| Crystal | Symmetry | Method | Result |
|---|---|---|---|
| intermetallic ScTi2Zn2 | C2/m | r2SCAN | E_above_hull 58 meV atom⁻¹; cohesive energy E_c 3.48 eV atom⁻¹; electronic density of states at the Fermi level N(E_F) 0.47 per eV per atom; band-structure Sommerfeld coefficient γ_band 5.55 mJ/(mol K²); ρ 5.33 g cm⁻³ |
| TaPd | P4/mmm | PBEsol+DMFT | γ 3.720 mJ/(mol K²) |
| La4FeRu3As4O4 | P-4m2 | r2SCAN | E_above_hull 20 meV atom⁻¹; cohesive energy E_c 5.94 eV atom⁻¹; electronic density of states at the Fermi level N(E_F) 0.15 per eV per atom; band-structure Sommerfeld coefficient γ_band 5.6 mJ/(mol K²); ρ 7.29 g cm⁻³ |
| ZrGeF6 | P2/c | r²SCAN+rVV10 | Cv (T = 50 K) 32.0 J/(mol K); Cv (T = 100 K) 81.6 J/(mol K); Cv (T = 200 K) 143.2 J/(mol K); Cv (T = 298 K) 169.6 J/(mol K); Cv (T = 600 K) 191.2 J/(mol K); Cv (T = 1000 K) 196.0 J/(mol K) |